DFT results

formula & space group & case & theory & remark & result \\
\hline
AgCu & P4/mmm & - & EAM (force field) & - & compression modulus 117 GPa \\
AgAlSiTe4 & I-4 & ε_[001] = +0.8%, uniaxial & LAK & - & strain energy per atom 0.166 meV atom⁻¹; σ_uniaxial (tensile > 0) 0.216 GPa \\
HgCuSe2 & P3m1 & - & PBEsol & without LO-TO splitting & highest-frequency Γ mode without LO–TO splitting 206 cm-1 \\
ordered Ba0.5Ca0.5Te & R-3m & - & r²SCAN+rVV10 & - & 11 component of the elastic stiffness tensor in Voigt notation 62.6 GPa; 12 component of the elastic stiffness tensor in Voigt notation 19.7 GPa; 13 component of the elastic stiffness tensor in Voigt notation 26.5 GPa; 33 component of the elastic stiffness tensor in Voigt notation 59.1 GPa; 44 component of the elastic stiffness tensor in Voigt notation 29.8 GPa; 14 component of the elastic stiffness tensor in Voigt notation 9.9 GPa \\